Calculated properties

compound  space group  functional  remark  result
SrLaCeN3  P3m1  r²SCAN  -  unit cell volume 106.3 Å³; number of atoms in the cell 6
Nb3TaC2Sb2  P3m1  GGA-PBEsol  -  volume of the conventional unit cell (8 atoms) 124.0 Å³
3R-CaGe2  -  PET-OMAD-S (machine-learned potential)  -  volume of the unit cell (hexagonal axes, 9 atoms) 210.2 Å³
ZrCo5  F-43m  EAM (force field)  -  cell volume V (24 atoms) 301.9 Å³
RuSb2Te  P-1  r²SCAN  -  volume of the conventional unit cell 406.9 Å³; number of formula units Z 4; volume per atom 25.43 Å³
Dy2Sm3Mn3C  P63/mcm  GGA-PBE  -  unit cell volume 425.7 Å³; number of formula units Z 2; volume per atom 23.65 Å³
IrGa2Cu3O6  C2/m  r2SCAN+U  -  volume of the unit cell (Z = 2) 271.4 Å³
ScZnS2  R-3m  PET-OMAD-S (machine-learned potential)  -  unit cell volume (hexagonal axes) 204.1 Å³; number of formula units Z 3
ZnSc2Zr  P4/mmm  r²SCAN  -  volume of the unit cell 84.85 Å³; number of atoms in the cell 4; volume per atom 21.21 Å³
vacancy-ordered double perovskite SnCs2Cl6  Fm-3m  GGA-PBE  -  volume of the unit cell (Z = 4) 1246 Å³; volume per atom 34.60 Å³
SnCdS2  P4/mmm  DFT-LDA  -  cell volume (Z = 1) 84.19 Å³
Cd2ZnSeTe2  P3m1  GGA-PBEsol  -  volume of the unit cell (6 atoms) 180.5 Å³
NbBiSr2O6  P4/mmm  GGA-PBE  -  unit cell volume 158.3 Å³; number of atoms in the cell 10
Mn2GeSe4  I-42m  GGA-PBEsol  -  volume of the conventional unit cell (Z = 2) 334.7 Å³
AlLa3O  Pm-3m  AM05  -  unit cell volume (Z = 1) 123.0 Å³; volume per atom 24.59 Å³
NbMn4Al  F-43m  GGA-PBEsol  -  unit cell volume (Z = 4) 294.1 Å³; volume per atom 12.25 Å³
Li2NiO2F  Immm  r2SCAN+U  -  conventional cell volume (Z = 2) 100.7 Å³
Al10Co8Li5Na  P4mm  r²SCAN  -  cell volume 344.4 Å³; number of atoms in the cell 24
AlGaBP3  Imm2  HSE  -  cell volume 206.6 Å³; number of formula units Z 2; volume per atom 17.22 Å³
NbScPb2O6  P4/mmm  GGA-PBEsol  -  cell volume 132.7 Å³; number of formula units Z 1
ScInN2  P3m1  PET-OMAD-S (machine-learned potential)  -  volume of the conventional unit cell (4 atoms) 59.07 Å³
CdMgLa2  P4/mmm  r²SCAN  -  conventional cell volume 123.4 Å³; number of formula units Z 1
AlCa  P6_3/mmc  MACE-MPA-0 (machine-learned potential)  doubtful: it relaxed to a cell whose proportions differ from the given one's by over 8%  unit-cell volume 247.3 Å³; number of atoms in the cell 8
W2VTi  F-43m  HSE  -  unit cell volume 242.9 Å³; number of atoms in the cell 16
Tl3MgBa  I-4m2  MACE-MPA-0 (machine-learned potential)  -  unit cell volume (Z = 2) 330.1 Å³
URb2S2Cl4  C2/m  r2SCAN+rVV10  -  unit-cell volume (18 atoms) 517.1 Å³
hexagonal WSi2  P6_422  GGA-PBE  -  cell volume V (Z = 3) 122.5 Å³
FeCoLa2Si4  Amm2  GGA-PBEsol  -  unit-cell volume 278.2 Å³; number of formula units Z 2
BeIn2Te4  I-4  r2SCAN+rVV10  -  conventional cell volume 442.5 Å³; number of atoms in the cell 14; volume per atom 31.61 Å³
Nb2TaBaO6  Cm  GGA-PBE  -  unit cell volume 293.2 Å³; number of atoms in the cell 20
Y2Be2SiO7  P-42_1m  HSE  -  conventional cell volume (24 atoms) 251.3 Å³
Cd2BaRb2O4  C2/m  GGA-PBEsol  -  cell volume V 372.6 Å³; number of atoms in the cell 18